[r2SCAN] Cs2Mo3O10 in #15: energy above hull (E_hull) = 0.0 meV/atom, E_coh = 5.33 eV/atom, mass density = 4.05 g/cm³
[r2SCAN] Te in Ag at 750 K: intergranular segregation free energy = -0.317 eV, ΔE_seg (deepest site) = -0.598 eV, volume increase per atom of solute in solid solution = 11.7 Å³
[HSE06 with spin–orbit coupling] ZnH2C4O4 in C2/c, holes: max. power factor/τ (T = 300 K) = 11 ×10¹⁰ W/(m K² s), max. power factor/τ (T = 600 K) = 14 ×10¹⁰ W/(m K² s), max. power factor/τ (T = 900 K) = 15 ×10¹⁰ W/(m K² s)
[r2SCAN] Ga0.35Sc0.65TaO4 in P2/c, random alloy: ΔE_f = -3.19 eV/atom
[r2SCAN] PdRh5 in #123: Rh 4d electron count per atom (filled states) = 8.1, mean energy of the filled rhodium 4d states measured from the Fermi level = -3.06 eV, Pd 4d electron count per atom (filled states) = 9.2, mean energy of the filled palladium 4d states measured from the Fermi level = -3.18 eV
[r2SCAN+rVV10] TaSi2(10-10)/IrP3(110) junction (remark: this method failed a lab check: work of separation): work per unit area to separate the interface into two free surfaces = 3.48 J m⁻²
[r2SCAN+rVV10 with HSE06 band edges] FeGa3(111)/Sb2Te3(0001) heterojunction: valence-band offset (FeGa3 minus Sb2Te3) = -0.343 eV, conduction-band offset (FeGa3 minus Sb2Te3) = 0.366 eV
[PBEsol] diamond cubic Si: second-order elastic constant C33 = 156 GPa, second-order elastic constant C44 = 73.5 GPa, second-order elastic constant C66 = 73.5 GPa; vs observed: C33 166.1 GPa (single crystal, sample axes, axes 1 and 2 not cube axes, laser ultrasonics group velocity), C44 79.57 GPa (diamond, 293 K)
[r2SCAN with spin–orbit coupling] Mg2P3Sr2 in #12 (remark: The undoped crystal's own electrons and holes change the coefficient by 10 μV/K or more up to 10¹⁹ per cm³ at 900 K, and the second set's often at heavier doping and lower temperature too. Those values hang on the gap, and on giving electrons and holes the same relaxation time. r2SCAN usually makes a gap too narrow. HSE06 gives these bands a gap of 1.10 eV): undoped electrical conductivity over relaxation time at 600 K = 0.0043 ×10¹⁸ per Ω m s, undoped electrical conductivity over relaxation time at 900 K = 0.082 ×10¹⁸ per Ω m s
[r2SCAN+rVV10 with HSE06 band edges] Fm-3m TaN(100) on P63/mmc BN(0001), fit 2 (remark: this method failed a lab check: a barrier's change between two metals on one substrate): n-type Schottky barrier = 1.46 eV, p-type Schottky barrier = 4.06 eV
[GLLB-SC] Br2Cl4Ge3 in #164 (remark: doubtful): direction-averaged hole mass m_h (harmonic mean) = 1.398 m_e
[r2SCAN] D019 Ni3Zr: resistivity ρ at 300 K = 22.0 uOhm cm
[r2SCAN+D4] Nd2Te5(010) slab in #63: workfunction = 5.06 eV
[r2SCAN] MgTi3Ir4 in R-3m: theoretical electronic band gap = 0.00 eV
[r2SCAN] CHoRu2Si in #63: unscreened Drude plasma frequency ħω_p = 3.48 eV, minimum principal-axis bare plasma energy ħω_p,min = 2.94 eV, lowest volume plasmon energy E_p = 19.09 eV, solar absorptance at zero transmittance = 47 %, visible light transmittance of a 10 nm film = 25 %, hyperbolic spectral bandwidth Δ(ħω) = 0.00 eV
[r2SCAN+SOC] La2PdPt3Sn2(11-20) slab in #156, 11.5 Å thick film: workfunction = 3.70 eV
[r2SCAN+rVV10] C13H14N2O3S in #2: ⟨q_Bader⟩(C) = 0.34 e, ⟨q_Bader⟩(H) = 0.13 e, ⟨q_Bader⟩(O) = -1.20 e, ⟨q_Bader⟩(N) = -1.32 e, ⟨q_Bader⟩(S) = -0.05 e
[r2SCAN+rVV10] C12H17N3O2S in Pc: energy above hull (E_hull) = 205 meV/atom, E_coh = 4.60 eV/atom, mass density = 1.35 g/cm³
[r2SCAN] Ni2CuAl in Pmmm: transverse sound velocity v_t of the polycrystalline aggregate = 2.997 km/s, Debye temperature from elastic constants = 446.5 K
[r2SCAN+rVV10 with HSE06 band edges] Zn(0001) on SrHfO3(001) (orthorhombic perovskite structure): n-type Schottky barrier = 1.94 eV
[r2SCAN] LaO7Sn2Y(101) slab in #74 (remark: may be polar): surface energy σ = 1.63 J m⁻²
[r2SCAN+U] NaBa3MoO6 in C2/c: effective electron mass at 21° to the ab-plane normal = 0.98 m_e, electron effective mass m_e* at 13° to [10−1] = 1.9 m_e, electron effective mass along [010] = 3.8 m_e
[optB88-vdW] In4Rh3 in #166: electronic density of states near the Fermi level (within about 0.2 eV) = 0.501 states/eV per atom
[r2SCAN+rVV10] C9H6O in #19: modulus of rigidity (G) = 5.2 GPa, elastic modulus = 13.7 GPa, transverse contraction ratio = 0.33, mass density = 1.35 g/cm³, K = 10.9 GPa, universal anisotropy = 6.5